DFT results

Calculations on KGaGeSe2S2 [No. 5] with PBEsol+D3(BJ) yield a cell volume (Z = 2) of 360.7 Å³. With r2SCAN meta-GGA, we obtain for V3Ga2N [No. 213] a cell volume (Z = 4) of 282.0 Å³. Calculations on Y6AuSe5 [No. 12] with DFT (PBEsol) yield a cell volume (Z = 2) of 561.8 Å³. With r2SCAN meta-GGA, we obtain for KBaNiUO6 [P4/nmm] a cell volume of 273.0 Å³ and a number of atoms in the cell of 20.